alpha-PbO2-type MgF₂ was studied in GW (G0W0@r²SCAN), where its calculated band gap equals 12.79 eV. Experimentally, MgF2 (P42/mnm) has a band gap of 12.2 eV.
Within r²SCAN, Lu₂Co₃Ga₉ intermetallic in Cmcm, no. 63 is found to have a calculated band gap of 0.00 eV.
SrSnO3 in C2221 was studied in HSE, where its calculated band gap equals 3.72 eV. In experiments on SrSnO3 (perovskite, Pnma), the optical gap is 4.06 eV.
palladium tin sulfide (PdSn₁₁S₂₄) in R3̄, no. 148 was studied in HSE06+D3, where its calculated band gap equals 2.07 eV.
CrPS₄ in P1̄, no. 2 was studied in HSE, where its calculated band gap equals 2.33 eV. In the lab, CrPS4 (C2) shows an optical gap of 2.0 eV (few-layer flake, absorption edge from linear fit, differential reflectance).
Within HSE, sodium nickel chromium sulfide (Na₃NiCr₂S₆) in C2/m, no. 12 is found to have a calculated band gap of 0.84 eV.
Within HSE, lanthanum actinium copper sulfide (LaAcCuS₄) in P2₁/m, no. 11 is found to have a calculated band gap of 0.00 eV.
Within HSE, C5H4BaN2O5 in P-1 is found to have a calculated band gap of 4.88 eV.